First-principles data

CaMgAg (space group Cmcm, No. 63); r2SCAN; partial DOS of Ca 3d states at EF per eV and Ca atom 0.55; partial DOS of Ag 4d states at EF per eV and Ag atom 0.024
Ca2TiPt4Si3 (space group P-4m2); r2SCAN; partial DOS of Ca 3d states at EF per eV and Ca atom 0.36; partial DOS of Ti 3d states at EF per eV and Ti atom 1.56; partial DOS of Pt 5d states at EF per eV and Pt atom 0.43; partial DOS of Si 3p states at EF per eV and Si atom 0.49
Rh4Zn3Ga (space group I4/mmm, No. 139); r2SCAN; partial DOS of Rh 4d states at EF per eV and Rh atom 0.55; partial DOS of Zn 3d states at EF per eV and Zn atom 0.020; partial DOS of Ga 4s states at EF per eV and Ga atom 0.047; partial DOS of Ga 4p states at EF per eV and Ga atom 0.19
Sc2Au3Zn5 (space group Cmc2_1, No. 36); r2SCAN; partial DOS of Sc 3d states at EF per eV and Sc atom 0.90; partial DOS of Au 5d states at EF per eV and Au atom 0.054; partial DOS of Zn 3d states at EF per eV and Zn atom 0.006
W2Si (space group I4/mcm, No. 140); r2SCAN; partial DOS of W 5d states at EF per eV and W atom 0.72; partial DOS of Si 3p states at EF per eV and Si atom 0.078
La3Pd8Ag (space group R3m, No. 160); r2SCAN; partial DOS of La 5d states at EF per eV and La atom 0.45; partial DOS of La 4f states at EF per eV and La atom 0.039; partial DOS of Pd 4d states at EF per eV and Pd atom 0.14; partial DOS of Ag 4d states at EF per eV and Ag atom 0.017
Sc4GeBiSe2 (space group P2/m, No. 10); r2SCAN; partial DOS of Sc 3d states at EF per eV and Sc atom 0.50; partial DOS of Ge 4s states at EF per eV and Ge atom 0.002; partial DOS of Ge 4p states at EF per eV and Ge atom 0.070; partial DOS of Bi 6s states at EF per eV and Bi atom 0.002; partial DOS of Bi 6p states at EF per eV and Bi atom 0.088; partial DOS of Se 4p states at EF per eV and Se atom 0.045
Ca2Au6Ge (space group Fm-3m, No. 225); r2SCAN; partial DOS of Ca 3d states at EF per eV and Ca atom 0.28; partial DOS of Au 5d states at EF per eV and Au atom 0.077; partial DOS of Ge 4s states at EF per eV and Ge atom 0.10; partial DOS of Ge 4p states at EF per eV and Ge atom 0.44